Calculated properties

1. monoclinic palladium hafnium oxide (Pd<sub>2</sub>HfO<sub>5</sub>) [Pm]: r²SCAN cell volume V 948.0 Å³, number of formula units Z 10, volume per atom 11.85 Å³
2. monoclinic ordered SnS<sub>0.875</sub>Se<sub>0.125</sub> [P2/m]: r²SCAN unit cell volume (16 atoms) 396.9 Å³
3. orthorhombic intermetallic PtSn<sub>4</sub> [Ccce]: GGA-PBEsol unit-cell volume (Z = 4) 467.3 Å³, volume per atom 23.36 Å³
4. rock-salt cadmium sulfide [Fm-3m]: PET-OMAD-S (machine-learned potential) cell volume (Z = 4) 157.8 Å³